{"formula": "BiSbSeTe2", "sg": "C2/m", "xc": "PBE+D3(BJ)", "conventional cell volume (Z = 4) [Å³]": 615.0}
{"formula": "BiCuS2", "sg": "No. 166", "xc": "r2SCAN meta-GGA", "conventional cell volume (hexagonal axes) [Å³]": 326.1, "number of atoms in the cell": 12}